Computed values

[DFT (PBEsol)] (1 1 0) tetragonal Ga2SiS surface (space group I-42d, #122), 11.7 Å slab: surface ionization energy = 5.11 eV
[r2SCAN meta-GGA] (0 0 1) tetragonal Ga3AlP4 surface (space group I-42m, #121), outermost layer half a plane of Ga, subsurface 2 P, from the bulk band edges: surface ionization energy = 5.23 eV
[r2SCAN+rVV10] (1 1 -1) monoclinic Rb2C6O4Br2·2H2O surface (space group P21/c, #14), outermost layer Br (out of BrH), subsurface half a plane of Rb2O2, H (out of BrH) and OH, from the bulk band edges: surface ionization energy = 4.89 eV
[HSE06 hybrid DFT] (0 0 1) triclinic Ba3SrMo4O16 surface (space group P1, #1), outermost layer Ba, subsurface O, from the bulk band edges: surface ionization energy = 6.56 eV